First-principles data

Task: estimate the EAM (force field) result for Fe2CoPd (P4/mmm).
Answer: conventional cell volume 49.49 Å³ and number of formula units Z 1

Q: What does DFT (r2SCAN) give for InBa₂SbO₆ (Fm3̄m, No. 225)?
A: The conventional cell volume is 570.0 Å³ and the number of formula units Z is 4.

Q: What does PET-OMat-S (machine-learned potential) give for W2CuPt (Pmm2)?
A: The conventional cell volume is 59.63 Å³, the number of atoms in the cell is 4 and the volume per atom is 14.91 Å³.

Q: What does DFT (r2SCAN) give for arsenic pentoxide (C2/c, No. 15)?
A: The conventional cell volume (Z = 4) is 315.5 Å³.

Q: What does DFT (r2SCAN) give for Ba₂AgSc₂Ge₂VO₁₂ (I4₁/acd, No. 142)?
A: The conventional cell volume (Z = 8) is 2229 Å³.

Q: What does DFT (r2SCAN) give for ZnFe2Cr3O8 (R-3m)?
A: The conventional cell volume (hexagonal axes) is 436.0 Å³ and the number of formula units Z is 3.

Q: What does rVV10 give for TiZrHf₂S₄Se₄ (C2/m, No. 12)?
A: The conventional cell volume is 567.3 Å³ and the number of formula units Z is 2.

Task: estimate the SevenNet-0 (machine-learned potential) result for HfZrO₄ (P2₁, No. 4).
Answer: conventional cell volume 143.0 Å³, number of formula units Z 2 and volume per atom 11.92 Å³

Task: estimate the DFT (PBE) result for Co₆LiGe₆ (P6/mmm, No. 191).
Answer: conventional cell volume 169.1 Å³, number of formula units Z 1 and volume per atom 13.01 Å³

Task: estimate the DFT (r2SCAN) result for HgMgCa₂Sb₄ (I4̄m2, No. 119).
Answer: conventional cell volume 441.8 Å³ and number of formula units Z 2

Q: What does DFT (PBEsol) give for Mn₂Cd₂SSe₃ (P1, No. 1)?
A: The conventional cell volume (8 atoms) is 198.5 Å³.

Q: What does r2SCAN+D3(BJ) give for ordered WS₁.₄Se₀.₆ (Cm, No. 8)?
A: The conventional cell volume is 563.7 Å³, the number of atoms in the cell is 30 and the volume per atom is 18.79 Å³.

Q: What does PET-OMat-S (machine-learned potential) give for AlRhMg₂ (P6₃/mmc, No. 194)?
A: The conventional cell volume is 142.3 Å³, the number of formula units Z is 2 and the volume per atom is 17.79 Å³.

Q: What does DFT (r2SCAN) give for Nb₃AsN (Cmcm, No. 63)?
A: The conventional cell volume is 291.2 Å³, the number of formula units Z is 4 and the volume per atom is 14.56 Å³.

Q: What does DFT (PBEsol) give for PbO (P4/nmm)?
A: The conventional cell volume is 80.92 Å³ and the number of atoms in the cell is 4.

Task: estimate the DFT (r2SCAN) result for InZn₃Sc₄ (R3̄m, No. 166).
Answer: conventional cell volume (hexagonal axes) 467.0 Å³ and number of formula units Z 3